DFT results

| Compound | Symmetry | Functional | Result |
|---|---|---|---|
| Na2HCl | R-3m | r²SCAN | unit-cell volume (hexagonal axes) 219.9 Å³; number of atoms in the cell 12; volume per atom 18.33 Å³ |
| Yb-Ag-Bi compound YbAgBi | P63mc | r²SCAN+rVV10 | unit-cell volume 152.6 Å³; number of atoms in the cell 6 |
| AlO(OH) | Pmn21 | r²SCAN | unit-cell volume (8 atoms) 56.40 Å³ |
| strontium manganese phosphide (SrMnP) | P4/nmm | r²SCAN+rVV10 | unit-cell volume (6 atoms) 145.9 Å³; volume per atom 24.32 Å³ |
| BaMg3Zn2 | P6/mmm | r²SCAN | unit-cell volume (Z = 1) 151.1 Å³ |
| Ca3GeN3 | R-3 | r²SCAN+rVV10 | unit-cell volume (hexagonal axes, 42 atoms) 670.3 Å³ |
| Pb-In compound Pb2In | I4/mmm | MACE-MPA-0 (machine-learned potential) | unit-cell volume 181.7 Å³; number of formula units Z 2 |
| SrAc2S2H4 | I4/mmm | r²SCAN | unit-cell volume 345.3 Å³; number of formula units Z 2 |
| Mn-Ga-Al compound MnGaAl2 | I4/mmm | DFT-LDA | unit-cell volume (8 atoms) 106.2 Å³ |
| titanium tungsten oxide (TiW3O8) | P2 | r²SCAN | unit-cell volume 130.9 Å³; number of atoms in the cell 12; volume per atom 10.91 Å³ |
| NaAlTiSe4 | I-4 | HSE | unit-cell volume 409.7 Å³; number of atoms in the cell 14; volume per atom 29.27 Å³ |
| Ba2EuBiO6 | Fm-3m | r²SCAN+rVV10 | unit-cell volume 648.0 Å³; number of atoms in the cell 40 |
| aluminum gallium phosphide (AlGa2P3) | I-4m2 | GGA-PBEsol | unit-cell volume (Z = 2) 242.7 Å³ |
| Y-W-Co compound Y2WCo2 | Immm | PET-OMat-S (machine-learned potential) | unit-cell volume (10 atoms) 188.3 Å³; volume per atom 18.83 Å³ |
| lanthanum titanium fluoride (LaTiF7) | Pmmn | r²SCAN+rVV10 | unit-cell volume 226.4 Å³; number of atoms in the cell 18; volume per atom 12.58 Å³ |
| strontium titanium zirconium oxide (Sr3Ti2ZrO9) | P-3m1 | MACE-MPA-0 (machine-learned potential) | unit-cell volume (15 atoms) 195.9 Å³; volume per atom 13.06 Å³ |
| HoAgSn | P63mc | r²SCAN | unit-cell volume 140.3 Å³; number of atoms in the cell 6 |
| ordered ZnS0.2Se0.8 | I-4m2 | Stillinger-Weber (force field) | unit-cell volume 444.7 Å³; number of atoms in the cell 20; volume per atom 22.24 Å³ |
| AlPO4 | I-4 | r²SCAN+rVV10 | unit-cell volume 177.6 Å³; number of atoms in the cell 12 |
| chalcopyrite-type CuPN2 | - | BLYP | unit-cell volume (Z = 4) 164.8 Å³ |
| mercury bismuth arsenide (HgBiAs) | R3m | GGA-PBEsol | unit-cell volume (hexagonal axes, Z = 3) 247.7 Å³ |
| Ti-Ni-Ru compound TiNi2Ru | P4/mmm | r²SCAN | unit-cell volume (Z = 1) 49.48 Å³; volume per atom 12.37 Å³ |
| Hf-Zr-Os-Hg compound Hf3Zr3Os4Hg3 | I4mm | r²SCAN | unit-cell volume 491.7 Å³; number of atoms in the cell 26 |
| Zr-Co-Ga compound ZrCo2Ga3 | P6/mmm | r²SCAN | unit-cell volume 85.74 Å³; number of formula units Z 1 |